Computed values

- CoTaTe$_{4}$ in Pmn2$_{1}$: r2SCAN+rVV10 electrons per atom (filled shells, Co 3d) 8.0, band centre from the Fermi level (filled shells, Co 3d) -2.14 eV, electrons per atom (filled shells, Ta 5d) 4.1, band centre from the Fermi level (filled shells, Ta 5d) -2.98 eV, electrons per atom (filled shells, Te 5s) 1.8, band centre from the Fermi level (filled shells, Te 5s) -11.73 eV
- Cr$_{3}$CoAs$_{4}$ in P2/m: r2SCAN electrons per atom (filled shells, Cr 3d) 5.0, band centre from the Fermi level (filled shells, Cr 3d) -2.32 eV, electrons per atom (filled shells, Co 3d) 7.9, band centre from the Fermi level (filled shells, Co 3d) -1.82 eV, electrons per atom (filled shells, As 4s) 1.6, band centre from the Fermi level (filled shells, As 4s) -11.39 eV
- Mn$_{2}$TiTe$_{4}$ in C2/m: r2SCAN electrons per atom (filled shells, Te 5p) 4.7, band centre from the Fermi level (filled shells, Te 5p) -3.19 eV
- RhPt2Cu in R-3m: r2SCAN electrons per atom (filled shells, Rh 4d) 8.2, band centre from the Fermi level (filled shells, Rh 4d) -2.74 eV, electrons per atom (filled shells, Pt 5d) 9.0, band centre from the Fermi level (filled shells, Pt 5d) -3.65 eV, electrons per atom (filled shells, Cu 3d) 9.7, band centre from the Fermi level (filled shells, Cu 3d) -2.45 eV